Calculated properties

Formula; Space group; Functional; Result
SnO2; P42/nmc; r²SCAN+rVV10; "unit cell volume 67.09 Å³; number of formula units Z 2"
SrIn2Bi; P4/mmm; r²SCAN+rVV10; "unit cell volume (4 atoms) 117.7 Å³; volume per atom 29.43 Å³"